DFT results

Cd₄S₃Te in Cm by PET-OMat-S (machine-learned potential) => unit cell volume 456.4 Å³, number of formula units Z 2
InGaO₃ (indium gallium oxide) in R3̄c by r2SCAN+D3(BJ) => unit cell volume (hexagonal axes) 318.9 Å³, number of atoms in the cell 30
LuGeBi in Cmcm by DFT-HSE06 => unit cell volume (12 atoms) 294.8 Å³
Hf3GeB4 in P-6m2 by DFT-PBEsol => unit cell volume (8 atoms) 95.20 Å³
W₂Si₃C₅ in I4̄m2 by DFT-r2SCAN => unit cell volume 228.5 Å³, number of formula units Z 2
In2Al3GaP4As2 in C2 by PET-OMAD-S (machine-learned potential) => unit cell volume 545.9 Å³, number of formula units Z 2
CsCdBi in P4/nmm by DFT-PBEsol => unit cell volume (6 atoms) 225.3 Å³
KSeBiS in Cm by DFT-PBEsol => unit cell volume 245.9 Å³, number of formula units Z 2, volume per atom 30.74 Å³
ZnCd2Mn3Te6 in P312 by SevenNet-l3i5 (machine-learned potential) (remark: not the ground state) => unit cell volume (12 atoms) 312.0 Å³
Cu₂PtY₃CdMg₂ in Amm2 by PET-OMat-S (machine-learned potential) => unit cell volume 387.8 Å³, number of atoms in the cell 18
HfTi4Re3Cd2 in P4mm by r2SCAN+rVV10 => unit cell volume 169.5 Å³, number of formula units Z 1
Ba2CdPuO6 in P21/c by r2SCAN+U => unit cell volume (20 atoms) 316.4 Å³, volume per atom 15.82 Å³
ordered Hg₀.₂₅Zn₀.₇₅S in P3m1 by DFT-PBE => unit cell volume (8 atoms) 174.0 Å³
GaRuO₄ (gallium ruthenium oxide) in P2₁/c by DFT-r2SCAN => unit cell volume (12 atoms) 124.0 Å³, volume per atom 10.33 Å³
Ga₂AlN₂P in P3m1 by DFT-PBEsol => unit cell volume (6 atoms) 81.77 Å³
lead zirconate in Amm2 by DFT-PBE => unit cell volume (10 atoms) 150.0 Å³
LuIrFeB₂ (lutetium iridium iron boride) in I4̄m2 by DFT (LDA) => unit cell volume 115.4 Å³, number of atoms in the cell 10, volume per atom 11.54 Å³
α-lead(II) oxide in P4/nmm by DFT (LDA) => unit cell volume (4 atoms) 75.19 Å³
Au₄Ca₄Bi₃Sb (gold calcium bismuth antimonide) in P4̄3m by DFT-PBEsol => unit cell volume (12 atoms) 315.8 Å³
Y₃Zn₂N₄ (yttrium zinc nitride) in R3̄m by DFT-r2SCAN => unit cell volume (hexagonal axes, Z = 3) 360.2 Å³
zirconium triselenide in P2₁/m by rev-vdW-DF2 => unit cell volume (Z = 2) 190.5 Å³
orthorhombic tridymite (silica) in C222₁ by MACE-MPA-0 (machine-learned potential) => unit cell volume (24 atoms) 379.2 Å³
ZnAl₂B₆ (zinc aluminum boride) in P6/mmm by PET-OMAD-S (machine-learned potential) => unit cell volume (Z = 1) 77.60 Å³, volume per atom 8.622 Å³
Al₄AuPt₄Rh₂Y in I4/mmm by DFT-r2SCAN => unit cell volume (Z = 2) 364.3 Å³